amorphous Sb27As22Sn15Te36 / r2SCAN+rVV10 (remark: a learned potential made the glass) / specific heat capacity in the harmonic approximation at 100 K: 0.180 J/(g K) / specific heat capacity in the harmonic approximation at 150 K: 0.200 J/(g K) / specific heat capacity in the harmonic approximation at 200 K: 0.208 J/(g K) / specific heat capacity in the harmonic approximation at 250 K: 0.213 J/(g K) / specific heat capacity in the harmonic approximation at 300 K: 0.215 J/(g K) / specific heat capacity in the harmonic approximation at 400 K: 0.217 J/(g K)
Y$_{12}$MgCo$_{6}$ in Im-3 / r2SCAN+SOC / yttrium orbital moment m$_{orb}$ for S ∥ a: -0.004 Bohr magnetons / cobalt orbital moment m$_{orb}$ for S ∥ a: 0.046 Bohr magnetons